According to r²SCAN, triclinic Cu<sub>4</sub>(PO<sub>4</sub>)<sub>3</sub> (space group P-1) has a conduction-band density-of-states effective mass of 13 m₀, a conduction-band effective DOS at 300 K of 1.1e+21 per cm³, an energy offset of the next same-spin conduction band of 0.00 eV, an effective mass (holes) of 22 m₀, a density of states effective mass of holes of 12 m₀ and an effective density of states in the valence band at 300 K of 1e+21 per cm³.
At the r²SCAN level, orthorhombic Sr<sub>3</sub>Cu<sub>2</sub>O<sub>5</sub> (strontium copper oxide) (space group Immm) shows a conduction-band density-of-states effective mass of 9.1 m₀, a conduction-band effective DOS at 300 K of 6.9e+20 per cm³, an energy offset of the next same-spin conduction band of 0.74 eV, an effective mass (holes) of 1.0 m₀, a density of states effective mass of holes of 7.0 m₀ and an effective density of states in the valence band at 300 K of 4.6e+20 per cm³.
According to r²SCAN+rVV10, tetragonal In<sub>2</sub>HfBr<sub>5</sub>Cl (space group I4mm) has a conduction-band density-of-states effective mass of 1.8 m₀, a conduction-band effective DOS at 300 K of 5.9e+19 per cm³, a spacing of the two lowest CBs of 0.07 eV, an effective mass (holes) of 0.92 m₀, a density of states effective mass of holes of 1.1 m₀ and an effective density of states in the valence band at 300 K of 2.9e+19 per cm³.
According to r²SCAN, tetragonal LiCuTe (lithium copper telluride) (space group P4/nmm) has a conduction-band density-of-states effective mass of 0.90 m₀, a conduction-band effective DOS at 300 K of 2.2e+19 per cm³, a spacing of the two lowest CBs of 0.00 eV, an effective mass (holes) of 0.40 m₀, a density of states effective mass of holes of 1.7 m₀ and an effective density of states in the valence band at 300 K of 5.3e+19 per cm³.
According to r²SCAN+rVV10, orthorhombic C<sub>5</sub>H<sub>5</sub>NO<sub>4</sub>S (space group P2<sub>1</sub>2<sub>1</sub>2<sub>1</sub>) has a conduction-band density-of-states effective mass of 9.8 m₀, a conduction-band effective DOS at 300 K of 7.7e+20 per cm³, a spacing of the two lowest CBs of 0.00 eV, an effective mass (holes) of 16 m₀, a density of states effective mass of holes of 15 m₀ and an effective density of states in the valence band at 300 K of 1.5e+21 per cm³.
According to r²SCAN+rVV10, tetragonal ordered SrTe<sub>0.5</sub>Se<sub>0.5</sub> (space group P4/mmm) has a conduction-band density-of-states effective mass of 0.58 m₀, a conduction-band effective DOS at 300 K of 1.1e+19 per cm³, a spacing of the two lowest CBs of 0.00 eV, an effective mass (holes) of 0.70 m₀, a density of states effective mass of holes of 1.2 m₀ and an effective density of states in the valence band at 300 K of 3.5e+19 per cm³.
According to r²SCAN+rVV10, orthorhombic Sr<sub>3</sub>ThS<sub>7</sub> (strontium thorium sulfide) (space group Imm2) has a conduction-band density-of-states effective mass of 2.0 m₀, a conduction-band effective DOS at 300 K of 7.3e+19 per cm³, a spacing of the two lowest CBs of 0.81 eV, an effective mass (holes) of 1.3 m₀, a density of states effective mass of holes of 2.9 m₀ and an effective density of states in the valence band at 300 K of 1.2e+20 per cm³.
At the r²SCAN level, SrTi(PO4)2 (space group C2/c) shows a conduction-band density-of-states effective mass of 8.6 m₀, a conduction-band effective DOS at 300 K of 6.3e+20 per cm³, a spacing of the two lowest CBs of 0.00 eV, an effective mass (holes) of 4.1 m₀, a density of states effective mass of holes of 7.7 m₀ and an effective density of states in the valence band at 300 K of 5.3e+20 per cm³.
At the r²SCAN+rVV10 level, CsBeUS4 (space group P21/m) shows a conduction-band density-of-states effective mass of 5.0 m₀, a conduction-band effective DOS at 300 K of 2.8e+20 per cm³, an energy offset of the next same-spin conduction band of 0.27 eV, an effective mass (holes) of 0.61 m₀, a density of states effective mass of holes of 1.4 m₀ and an effective density of states in the valence band at 300 K of 4e+19 per cm³.
At the r²SCAN+rVV10 level, monoclinic Tl<sub>3</sub>ScU<sub>2</sub>Se<sub>6</sub> (thallium scandium uranium selenide) (space group C2/m) shows a conduction-band density-of-states effective mass of 3.2 m₀, a conduction-band effective DOS at 300 K of 1.4e+20 per cm³, an energy offset of the next same-spin conduction band of 0.00 eV, an effective mass (holes) of 13 m₀, a density of states effective mass of holes of 9.6 m₀ and an effective density of states in the valence band at 300 K of 7.5e+20 per cm³.
At the r²SCAN+rVV10 level, tetragonal Fr<sub>5</sub>AuO<sub>2</sub>Te (space group P4/mmm) shows a conduction-band density-of-states effective mass of 0.48 m₀, a conduction-band effective DOS at 300 K of 8.4e+18 per cm³, a spacing of the two lowest CBs of 1.21 eV, an effective mass (holes) of 2.1 m₀, a density of states effective mass of holes of 7.9 m₀ and an effective density of states in the valence band at 300 K of 5.5e+20 per cm³.
At the r²SCAN+rVV10 level, AgHgSBr (space group Pmma) shows a conduction-band density-of-states effective mass of 0.33 m₀, a conduction-band effective DOS at 300 K of 4.7e+18 per cm³, a spacing of the two lowest CBs of 0.89 eV, an effective mass (holes) of 1.8 m₀, a density of states effective mass of holes of 3.9 m₀ and an effective density of states in the valence band at 300 K of 2e+20 per cm³.
At the r²SCAN level, Sr2ThH8 (space group Immm, orthorhombic) shows a conduction-band density-of-states effective mass of 2.2 m₀, a conduction-band effective DOS at 300 K of 8.2e+19 per cm³, a spacing of the two lowest CBs of 1.47 eV, an effective mass (holes) of 0.66 m₀, a density of states effective mass of holes of 1.3 m₀ and an effective density of states in the valence band at 300 K of 3.9e+19 per cm³.
At the r²SCAN level, orthorhombic Ba<sub>3</sub>WN<sub>4</sub> (barium tungsten nitride) (space group Pbca) shows a conduction-band density-of-states effective mass of 1.5 m₀, a conduction-band effective DOS at 300 K of 4.8e+19 per cm³, a spacing of the two lowest CBs of 0.00 eV, an effective mass (holes) of 9.8 m₀, a density of states effective mass of holes of 9.1 m₀ and an effective density of states in the valence band at 300 K of 6.9e+20 per cm³.
According to r²SCAN+rVV10, orthorhombic RbPbPS<sub>4</sub> (space group Pnma) has a conduction-band density-of-states effective mass of 1.9 m₀, a conduction-band effective DOS at 300 K of 6.7e+19 per cm³, a spacing of the two lowest CBs of 0.00 eV, an effective mass (holes) of 4.2 m₀, a density of states effective mass of holes of 12 m₀ and an effective density of states in the valence band at 300 K of 9.9e+20 per cm³.
At the r²SCAN+rVV10 level, orthorhombic BaTeS<sub>3</sub> (space group Pnma) shows a conduction-band density-of-states effective mass of 2.4 m₀, a conduction-band effective DOS at 300 K of 9.2e+19 per cm³, a spacing of the two lowest CBs of 0.00 eV, an effective mass (holes) of 1.2 m₀, a density of states effective mass of holes of 2.8 m₀ and an effective density of states in the valence band at 300 K of 1.2e+20 per cm³.